First-principles data

orthorhombic Sr₂ZnSi₃ (Fmmm, orthorhombic) was studied in DFT-r2SCAN, where its calculated band gap equals 0.0 eV.